DFT results

| crystal | symmetry | method | nearest-neighbour Li–Mg distance [Å] | nearest-neighbour Mg–Ag distance [Å] |
|---|---|---|---|---|
| LiMg3Ag | Cmcm | r2SCAN | 2.86 | 2.86 |